ZnGaAlO4 (Imma), Ga monovacancy (VGa)
functional: r²SCAN with HSE06 band edges
photoluminescence linewidth at 300 K for recombination of a conduction-band electron with the defect in charge state -2: 0.70 eV

CaLa2Sc (P4/mmm)
functional: r2SCAN
electric field gradient Vzz at Ca: -0.80 ×10²¹ V/m²
ηQ(Ca): 0.00
unsigned quadrupole coupling constant (QCC) of Ca: 0.792 MHz
Ca NQR frequency ν_NQR (highest line): 0.170 MHz
electric field gradient Vzz at La: 1.49 ×10²¹ V/m²
ηQ(La): 0.00

Hf3Pd4As4 (Pm)
functional: HSE06+SOC
intrinsic S(300 K) along the σ_max axis: -16 uV/K
intrinsic S(600 K) along the σ_max axis: -10 uV/K
intrinsic S(900 K) along the σ_max axis: 3 uV/K
thermopower S at 300 K (undoped, direction of second-highest electrical conductivity): -5 uV/K
thermopower S at 600 K (undoped, direction of second-highest electrical conductivity): -1 uV/K
thermopower S at 900 K (undoped, direction of second-highest electrical conductivity): -3 uV/K

HfMn6Sn6 (P6/mmm), (10-11) surface
functional: r2SCAN
surface energy per unit area: 0.94 J/m2

Ag2UV2Se6 (C2/m)
functional: r2SCAN
theoretical band gap: 0.30 eV

Zr6InSn(10-11) surface (P-6m2), outermost layer 2 Zr, subsurface 2 Zr and ZrSn
functional: r2SCAN
electron work function: 3.50 eV

MgPdP (P21/m)
functional: r2SCAN
electronic DOS at the Fermi energy: 0.42 per eV per atom

Fe7Cu (Fm-3m)
functional: PBEsol
remark: doubtful
density of states within about 0.2 eV of the Fermi energy: 1.103 states/eV per atom
spin polarization near EF: 15.80 %
Hill shear modulus: 123.2 GPa
E_VRH: 309.7 GPa
elastic stiffness constant C11: 298.9 GPa
elastic stiffness constant C12: 169.5 GPa

Fe2NiPt (Pmmm)
functional: r2SCAN
mean ε2 over 800–2500 nm (interband only, no Drude term): 23

Tl3TiOF5 (P1)
functional: r2SCAN
E above hull: 0.0 meV/atom
cohesive energy Ec: 4.42 eV/atom
calculated density: 7.00 g/cc
ΔHf (incl. SOC): -2.546 eV/atom

Mg2Zn16Ga (R3m)
functional: r2SCAN
volume per atom: 15.4 Å³/atom

InAuSn (F-43m)
functional: PBEsol
frequency of the lowest Γ-point optical mode (negative values denote imaginary frequencies): 114.1 cm^-1
electron mean free path λ (300 K): 11.51 nm

SrIr2In2 (I4/mmm)
functional: PBEsol+SOC
ρ(300 K): 23.0 uOhm cm

LaIr2Ga2 (P4/nmm)
functional: PET-OMat-S (machine-learned potential)
Hill shear modulus: 31.36 GPa
E_VRH: 87.09 GPa
elastic stiffness constant C11: 180.3 GPa
elastic stiffness constant C12: 96.65 GPa
elastic stiffness constant C13: 106.8 GPa
elastic stiffness constant C33: 192.4 GPa

LiF2H (R-3m)
functional: GW (G0W0@PBE)
theoretical smallest direct gap: 12.71 eV

Si0.4375Ge0.5625/Si0.9375Sn0.0625 on Si(001)
functional: HSE06+SOC
CBO (Si0.9375Sn0.0625 − Si0.4375Ge0.5625): -0.220 eV
VBO (Si0.4375Ge0.5625 − Si0.9375Sn0.0625): 0.332 eV
theoretical Eg(Si0.4375Ge0.5625): 0.733 eV
theoretical Eg(Si0.9375Sn0.0625): 0.846 eV